Computed values

DFT (r2SCAN) gives Mg2Ni3Rh in P63/mmc a formation energy relative to the convex hull of 0.0 meV atom⁻¹, an E_coh of 4.05 eV/atom, a DOS(E_F) of 0.50 per eV per atom, a Sommerfeld constant without mass enhancement of 7.02 mJ/(mol K²) and a D_calc of 6.73 g/cm^3.
PBEsol+DMFT predicts that MoTa3N2 in P3m1, no. 156 has a Sommerfeld coefficient γ of 7.902 mJ/(mol K²).
PBEsol+DMFT gives InPdRuCd in F-43m, no. 216 a Sommerfeld coefficient γ of 6.116 mJ/(mol K²).
PBEsol+DMFT predicts that InPd6Sb in P-6m2, no. 187 has a Sommerfeld coefficient γ of 7.016 mJ/(mol K²).
DFT (r2SCAN) predicts that CoMnYGe2 in I-4m2, no. 119 has a formation energy relative to the convex hull of 12 meV atom⁻¹, an E_coh of 4.53 eV/atom, a DOS(E_F) of 0.12 per eV per atom, a Sommerfeld constant without mass enhancement of 1.40 mJ/(mol K²) and a D_calc of 6.89 g/cm^3.
r2SCAN+rVV10 predicts that Pt2S3 (platinum sesquisulfide) in R-3m, no. 166 has a vibrational entropy at 50 K of 11.0 J/(mol K), a vibrational entropy at 100 K of 37.5 J/(mol K), a vibrational entropy at 200 K of 91.5 J/(mol K), a vibrational entropy at 298 K of 133.0 J/(mol K), a vibrational entropy at 600 K of 214.5 J/(mol K) and a vibrational entropy at 1000 K of 277.0 J/(mol K).
DFT (r2SCAN) gives Li4GeS4 (lithium thiogermanate) in Pnma, no. 62 a heat capacity C_v at 50 K of 36.9 J/(mol K), a heat capacity C_v at 100 K of 94.5 J/(mol K), a heat capacity C_v at 200 K of 166.5 J/(mol K), a heat capacity C_v at 298 K of 194.4 J/(mol K), a heat capacity C_v at 600 K of 216.0 J/(mol K) and a heat capacity C_v at 1000 K of 221.4 J/(mol K).
DFT (r2SCAN) predicts that CuRhSnS4 in Imma has a heat capacity C_v at 50 K of 32.9 J/(mol K), a heat capacity C_v at 100 K of 81.9 J/(mol K), a heat capacity C_v at 200 K of 137.2 J/(mol K), a heat capacity C_v at 298 K of 155.4 J/(mol K), a heat capacity C_v at 600 K of 169.4 J/(mol K) and a heat capacity C_v at 1000 K of 172.9 J/(mol K).
a learned potential, harmonic, at constant volume, without any electrons' part, on a structure that the potential relaxed and DFT didn't predicts that NiCoB2 in P21/m, no. 11 has a harmonic phonon heat capacity at 298 K calculated with a machine-learned potential of 72.4 J/(mol K).
PBEsol+DMFT predicts that Ir2Co5 in R-3m has a Sommerfeld coefficient γ of 71.89 mJ/(mol K²).
DFT (r2SCAN) gives Al2MgY in P4/mmm, no. 123 a formation energy relative to the convex hull of 79 meV atom⁻¹, an E_coh of 3.61 eV/atom, a DOS(E_F) of 0.28 per eV per atom, a Sommerfeld constant without mass enhancement of 2.64 mJ/(mol K²) and a D_calc of 3.33 g/cm^3.
DFT (r2SCAN) gives Fe2ZrLaGe2C in Cm, no. 8 a formation energy relative to the convex hull of 188 meV atom⁻¹, an E_coh of 5.35 eV/atom, a DOS(E_F) of 0.39 per eV per atom, a Sommerfeld constant without mass enhancement of 6.44 mJ/(mol K²) and a D_calc of 7.06 g/cm^3.